Calculations on PaTcSiH2 [#63] with DFT (r2SCAN) yield a cell volume of 236.8 Å³ and a number of formula units Z of 4.
With DFT (PBE), we obtain for YMnSe3 [P63/mmc] a unit cell volume of 257.9 Å³ and a number of formula units Z of 2.
With DFT (r2SCAN), we obtain for NiBe2 [#160] a cell volume V (hexagonal axes) of 157.9 Å³ and a number of formula units Z of 6.
With rVV10, we obtain for CoAsO4 [#12] a cell volume (12 atoms) of 128.3 Å³.
Calculations on CoNiO2 [C2/m] with SevenNet-l3i5 (machine-learned potential) (remark: doubtful) yield a volume of the unit cell of 78.41 Å³ and a number of formula units Z of 2.
With MACE-MPA-0+D3(BJ) (machine-learned potential), we obtain for CaSrTi2O6 [#123] a unit cell volume of 117.8 Å³ and a number of formula units Z of 1.
With PET-OMat-S (machine-learned potential), we obtain for Co2NiSi6 [#164] a unit cell volume of 116.0 Å³ and a number of atoms in the cell of 9.
Calculations on PrTiN2 [#59] with DFT (r2SCAN) yield a cell volume (Z = 2) of 109.5 Å³ and a volume per atom of 13.69 Å³.
Calculations on chalcopyrite silver indium sulfide [#122] with HSE06+D3 yield a volume of the unit cell (Z = 4) of 379.7 Å³ and a volume per atom of 23.73 Å³.
With DFT (LDA), we obtain for Sn3Ge8Si [#156] a conventional cell volume of 300.7 Å³ and a number of atoms in the cell of 12.
With hybrid DFT (HSE06), we obtain for Sb [Im-3m] a cell volume of 52.14 Å³, a number of atoms in the cell of 2 and a volume per atom of 26.07 Å³.
Calculations on BiSbSe3 [#160] with SevenNet-l3i5+D3(BJ) (machine-learned potential) yield a volume of the conventional unit cell (hexagonal axes) of 405.2 Å³ and a number of formula units Z of 3.
With DFT (PBEsol), we obtain for NbAg [#123] a conventional cell volume (2 atoms) of 33.56 Å³.
With r²SCAN+SOC, we obtain for Ti2SiN [P63/mmc] a unit cell volume of 97.82 Å³ and a number of atoms in the cell of 8.
With DFT (r2SCAN), we obtain for BaZr4Tc2RuSn [P4/nmm] a unit cell volume of 410.8 Å³ and a number of atoms in the cell of 18.
With PW91, we obtain for SnO2 [P42/nmc] a unit cell volume of 70.68 Å³ and a number of atoms in the cell of 6.
With r²SCAN+rVV10, we obtain for Sc2TeSe2 [#44] a volume of the conventional unit cell of 257.0 Å³, a number of atoms in the cell of 10 and a volume per atom of 25.70 Å³.
Calculations on Y2Au2MgSn [#156] with DFT (LDA) yield a cell volume of 133.4 Å³, a number of atoms in the cell of 6 and a volume per atom of 22.24 Å³.
With DFT (r2SCAN), we obtain for Nb2Pb4C3Ge3 [#156] a unit cell volume of 267.8 Å³ and a number of formula units Z of 1.
With LAK, we obtain for rock-salt rubidium fluoride a unit cell volume (Z = 4) of 175.4 Å³.
With DFT (PBEsol), we obtain for Ta2HfAl9 [Fmmm] a volume of the unit cell (48 atoms) of 767.5 Å³.
Calculations on K2BaSrI6 [R3] with MACE-MPA-0 (machine-learned potential) yield a cell volume V (hexagonal axes, 30 atoms) of 1559 Å³.
With DFT (PBEsol), we obtain for α-zirconium [#194] a cell volume (2 atoms) of 44.98 Å³.
Calculations on TiRuAl [Amm2] with PET-MAD-S 1.6 (machine-learned potential) yield a unit cell volume of 366.5 Å³ and a number of atoms in the cell of 24.
With r²SCAN+rVV10, we obtain for SrGa2As2 [#10] a unit cell volume of 481.6 Å³, a number of formula units Z of 4 and a volume per atom of 24.08 Å³.
With DFT (r2SCAN), we obtain for PtAg3 [#166] a unit cell volume (hexagonal axes, 12 atoms) of 198.4 Å³.
With r²SCAN+rVV10, we obtain for Nb3SeI6Br [#156] a unit cell volume of 336.7 Å³ and a number of atoms in the cell of 11.
Calculations on As2GeO5 [#36] with DFT (r2SCAN) (remark: doubtful: two programs disagree under PBEsol) yield a volume of the conventional unit cell of 466.0 Å³, a number of atoms in the cell of 32 and a volume per atom of 14.56 Å³.
Calculations on InSc7N8 [R-3m] with DFT (r2SCAN) yield a cell volume (hexagonal axes) of 557.8 Å³ and a number of formula units Z of 3.
With DFT (r2SCAN), we obtain for Ba2SrS3 [#164] a unit-cell volume (6 atoms) of 187.4 Å³.
Calculations on VSnS4 [#65] with DFT (PBEsol) yield a volume of the unit cell (Z = 2) of 241.9 Å³ and a volume per atom of 20.16 Å³.
Calculations on ZrCu3 [#194] with DFT (r2SCAN) yield a unit-cell volume of 115.8 Å³ and a number of atoms in the cell of 8.